DFT results

At the BLYP level, fluorite CdF2 (Fm-3m) shows a unit-cell volume (Z = 4) of 171.0 Å³ and a volume per atom of 14.25 Å³.
At the r2SCAN meta-GGA level, Ni$_{3}$Ga$_{2}$Si (#191) shows a unit-cell volume of 80.94 Å³ and a number of atoms in the cell of 6.
According to r2SCAN+rVV10, BaMgAs2O7 (P-1) has a unit-cell volume of 289.5 Å³ and a number of atoms in the cell of 22.
According to vdW-DF-C09, Ru$_{5}$Ir (#155) has a unit-cell volume (hexagonal axes) of 243.5 Å³ and a number of atoms in the cell of 18.
According to r2SCAN meta-GGA, Ti2SiGe (Pmmm) has a unit-cell volume of 60.90 Å³, a number of formula units Z of 1 and a volume per atom of 15.22 Å³.
According to DFT-LDA, KIO4 (I41/a) has a unit-cell volume (Z = 4) of 374.2 Å³.
According to r2SCAN meta-GGA, Ba$_{3}$SrTaNbO$_{9}$ (#156) has a unit-cell volume (Z = 1) of 234.7 Å³.
According to PET-OMat-S (machine-learned potential), HfAgGe (I4/mmm) has a unit-cell volume of 220.5 Å³, a number of atoms in the cell of 12 and a volume per atom of 18.38 Å³.
According to PET-OMat-S (machine-learned potential), LaIr$_{3}$ (#166) has a unit-cell volume (hexagonal axes) of 677.0 Å³ and a number of formula units Z of 9.
According to r2SCAN meta-GGA, magnesium telluride (#216) has a unit-cell volume of 270.5 Å³, a number of formula units Z of 4 and a volume per atom of 33.81 Å³.
According to r2SCAN meta-GGA, Li2AgAs (P63/mmc) has a unit-cell volume of 136.3 Å³, a number of formula units Z of 2 and a volume per atom of 17.04 Å³.
According to r2SCAN+D3(BJ), HgGaBr$_{4}$ (#2) has a unit-cell volume of 374.9 Å³ and a number of formula units Z of 2.
At the PBE0 level, Pb$_{5}$S$_{2}$I$_{6}$ (#12) shows a unit-cell volume of 987.0 Å³ and a number of formula units Z of 2.
According to r2SCAN+rVV10, Ga$_{3}$S$_{4}$ (#44) has a unit-cell volume of 696.6 Å³ and a number of atoms in the cell of 28.
At the r2SCANh level, Cs$_{10}$Bi$_{8}$Cu$_{4}$S$_{19}$ (#160) shows a unit-cell volume (hexagonal axes) of 3881 Å³, a number of atoms in the cell of 123 and a volume per atom of 31.55 Å³.
At the r2SCAN meta-GGA level, NaCu$_{2}$LaSb$_{2}$ (#164) shows a unit-cell volume (6 atoms) of 144.4 Å³.
At the r2SCAN meta-GGA level, gallium metaphosphate (#188) shows a unit-cell volume of 349.4 Å³, a number of formula units Z of 2 and a volume per atom of 13.44 Å³.
According to LAK, Na2CdGe2S6 (Cc) has a unit-cell volume (Z = 4) of 1086 Å³ and a volume per atom of 24.69 Å³.
At the r2SCAN meta-GGA level, Rb$_{2}$CdSi (#63) shows a unit-cell volume of 590.0 Å³ and a number of formula units Z of 4.
At the EAM (force field) level, Co$_{3}$PtAl$_{4}$ (#229) shows a unit-cell volume (16 atoms) of 213.1 Å³ and a volume per atom of 13.32 Å³.
At the r2SCAN+rVV10 level, ScMnInBi$_{3}$ (#129) shows a unit-cell volume of 335.0 Å³ and a number of atoms in the cell of 12.
At the r2SCAN+D3(BJ)-ATM level, NaAlP$_{2}$SeS$_{5}$ (#1) shows a unit-cell volume of 215.1 Å³ and a number of formula units Z of 1.
According to DFT (PBEsol), Ca$_{4}$NPTe (#63) has a unit-cell volume of 656.9 Å³ and a number of formula units Z of 4.
According to r2SCAN+rVV10, Ba2LaGaS5 (P-1) has a unit-cell volume of 493.7 Å³ and a number of formula units Z of 2.